First-principles data

[DFT-r2SCAN] InPtZn2 in P63/mmc: number of 5p electrons per indium atom in filled states = 2.7, occupied In 5p band centre relative to E_F = -3.85 eV
[DFT-r2SCAN] BaKO4Sb in I4mm: theoretical minimum vertical gap between the valence and conduction bands = 3.33 eV, theoretical band gap with SOC = 2.81 eV
[DFT-r2SCAN] cubic Na3PSe4: valence-band separation E_v1 − E_v2 = 0.00 eV
[r²SCAN+rVV10] MgOSr3 in Pm-3m: ε″ (interband, 3 eV) = 5.8, ε″ (interband, 5 eV) = 2.0
[r²SCAN shifted to the HSE06 gap with spin–orbit coupling] BaBi2LaSe6 in P21/c: theoretical offset of the absorption onset above the band gap = 0.53 eV, photon energy hν at the 10 per micron onset of direct absorption = 1.63 eV, α at 589 nm (direct transitions only) = 33 per μm, ideal solar conversion efficiency of a 0.5 micron thick PV cell without phonon-assisted absorption = 12.3 %
[DFT-r2SCAN] FeCo2Zn in Fm-3m: volume per atom = 11 Å³/atom
[DFT-HSE06] Tl2RaBr8 in C2/m: theoretical band gap = 2.4 eV
[DFT-r2SCAN] GaO9P3 in P21/c: elastic constant C11 = 140 GPa, elastic constant C12 = 28.9 GPa, elastic constant C13 = 35.3 GPa, elastic constant C22 = 96.7 GPa, elastic constant C23 = 24.3 GPa, elastic constant C33 = 114 GPa
[DFT-HSE06] O4Sr3Zn(221) surface in Cmmm, outermost layer O, subsurface SrZn, from the bulk band edges: conduction band minimum below the vacuum level = 1.3 eV
[DFT-r2SCAN] Fe5Ga2Mn5 in C2/m: elastic constant C44 = 105 GPa, elastic constant C55 = 100 GPa, elastic constant C66 = 80.6 GPa, elastic constant C15 = -5.4 GPa, elastic constant C25 = 3.4 GPa, elastic constant C35 = -6.5 GPa
[DFT-r2SCAN] Ba2Sn3O8 in R-3m: bulk modulus B_0 = 106 GPa
[DFT-r2SCAN] CuZn3Zr2 in P63/mmc: magnetisation μ_0M = 0.30 T, spin polarisation at the Fermi level = 1 %
[DFT-r2SCAN] Al2AsIn2N3 in Pm: theoretical band gap = 0.0 eV
[r²SCAN+U] SrLaMn2O6 in Imm2: Mn local moment = 3.11 μB
[DFT-r2SCAN] ordered Hf0.5Zr0.5O2(001) surface in I41md, outermost layer 2 O, subsurface HfZr, from the bulk band edges: surface ionisation energy = 8.3 eV
[DFT-r2SCAN] AlAu2La in Pnma: unscreened plasma frequency = 2.66 eV, rms band velocity at the Fermi level = 3.09 ×10⁵ m/s, resistivity–mean free path product (ρλ) = 23.8 ×10⁻¹⁶ Ω m², minimum plasma frequency = 2.57 eV, Drude plasma energy (maximum over directions) = 2.70 eV, ρλ product along the best axis = 21.8 ×10⁻¹⁶ Ω m²
[DFT-r2SCAN] Sc4Pd2AgZn in R-3m: ρλ along the worst axis = 12.6 ×10⁻¹⁶ Ω m²
[DFT-r2SCAN] Fe4MoZr in F-43m: logarithmic volume derivative of the magnetic moment = 1.12, K = 162 GPa
[PBEsol+SOC] KNaSe in P4/nmm: orientationally averaged effective hole mass (harmonic average) = 1.405 m_0
[r²SCAN+rVV10] AsP3 in Pm: interlayer distance in the bulk crystal = 5.48 Å, shortest interlayer contact = 3.40 Å
[DFT-r2SCAN] Ti3VO8 in C222: volume per atom = 11 Å³/atom
[optB88-vdW] SnTaTi2 in P42/mmc, (001) plane strained biaxially by +1%: theoretical band gap = 0.0 eV
[DFT-HSE06] OSr in P63/mmc: theoretical band gap = 4.0 eV; vs lab value: OSr (Fm-3m): band gap = 5.77 eV
[DFT-r2SCAN] B4C in Cm: thermal expansion contribution to the band gap temperature coefficient at 300 K = 0.01 meV/K, zero-point lattice expansion (ZPLE) contribution to the band gap ZPR = 11 meV, lattice-expansion term of the band-gap renormalisation at 300 K = 12 meV
[DFT-PBEsol] CdO6Sr2Te in Fm-3m: lowest zone-center optical phonon frequency (negative if imaginary) = -189.6 cm⁻¹, average high-frequency dielectric constant = 4.258, directionally averaged long-wavelength refractive index = 2.063, signed birefringence (n_ε − n_ω) = 0.000
[DFT-r2SCAN] Ba6Au3P in P21/c: NN Ba–P separation = 3.11 Å, NN Ba–Au separation = 3.21 Å
[DFT-r2SCAN] CeNiGe in P63/mmc: size of the Ge NMR quadrupolar coupling C_Q = 9.84 MHz, highest Ge NQR frequency = 1.64 MHz
[r²SCAN+rVV10] Sn3SbTe2 in Immm: NN Sn–Sb separation = 3.04 Å, NN Sn–Te separation = 3.10 Å
[r²SCAN+rVV10] In2SbAs in P-4m2: formation enthalpy = -0.3 eV/atom
[DFT-r2SCAN] CaThNb2O8 in C2: modulus of rigidity = 53 GPa, tensile modulus = 139 GPa
[DFT-r2SCAN] TaV4Mo in F-43m: formation enthalpy = -0.1 eV/atom
[DFT-r2SCAN] BaCuO7P2 in P-1: mean Ba on-site force constant = 92 N/m, mean Cu on-site force constant = 203 N/m, mean P on-site force constant = 1000 N/m, mean O on-site force constant = 349 N/m